First-principles data

[r2SCAN+rVV10] Na2PaPuSe4 (space group P2/m): saturation magnetization = 0.39 T, spin polarization ratio at the Fermi level = 100 %
[r2SCAN+U] RbCeScCl6 (space group C2/c): saturation magnetization = 0.076 T
[r2SCAN] Ce4N2Se3 (space group Pnma): saturation magnetization = 0.21 T
[r2SCAN+U+rVV10] Cs3Ag2MnCl8 (space group P-3m1): saturation magnetization = 0.11 T, spin polarization ratio at the Fermi level = 100 %